DFT results

r2SCAN gives DySiO (space group R-3m) an average volume per atom of 17 Å^3/atom. r2SCAN+rVV10 gives Cs2VSe2S (space group C2/m) an average volume per atom of 35 Å^3/atom.